Simulation summary

r²SCAN with HSE06 band edges gives a Hg vacancy (VHg) in Cu2HgSiTe2S2 (space group C2) (at the chemical potential limit most favorable to the defect) (remark: further charges may be stable) a charge-state -1 formation energy (EF at the VB maximum) of 1.40 eV and a charge-state -2 formation energy (EF at the VB maximum) of 1.60 eV.

r²SCAN+rVV10 shifted to the HSE06 gap predicts that La2Se2S (space group Ibam) has a refractive index in the long-wavelength limit of 2.57, an electronic contribution to the dielectric constant of 6.63, an index of refraction at 589 nm of 2.80, a Δn (long-wavelength limit) of 0.053, a birefringence (λ = 589 nm) of 0.063 and a photon energy at which the direct absorption coefficient reaches 1 μm⁻¹ of 2.38 eV.

r2SCAN predicts that VMn3 (space group Immm) has a volume per atom of 14 Å³ per atom.

PBEsol predicts that Ta5NbC4 (space group C2/m) has a modulus of rigidity (G) of 156 GPa and a Young's modulus of elasticity of 395 GPa.

PBEsol predicts that TlAu3S2 (space group P-3m1) has a net magnetic moment μ of 0.0 μB per atom.

HSE06 predicts that AuIn2 (space group Fm-3m) ((110) biaxial strain, ε = +0.5%) has a lowest zone-centre optic mode frequency (negative when imaginary) of 110.8 cm⁻¹.

r²SCAN+rVV10 gives Ia-3 Mg3P2(110) on I4/m Ba2CaWO6(112) an ideal work of separation (W_sep) of 1.56 J/m2, a d_min (film–substrate) of 1.93 Å and an interfacial dipole energy of 1.05 eV.

r2SCAN predicts that Sr2InSbO6 (space group P21/c) has an effective mass of electrons of 0.38 m_e.

r2SCAN gives OsSi4As4 (space group P1) (remark: without LO-TO splitting) a highest-frequency Γ mode without LO–TO splitting of 453 cm⁻¹.

r2SCAN gives Cu (space group P6/mmm) a formation energy per atom of 0.1 eV per atom.

r2SCAN predicts that the Zn3GaO3N (11-20) surface (space group P3m1) has a surface IP of 5.8 eV.

HSE06 predicts that a neutral In self-interstitial (In_i) in PdNiIn4 (space group Fmmm) (24-atom host supercell) has an electronic density of states near the Fermi level (within about 0.4 eV) of 0.338 states/eV per atom.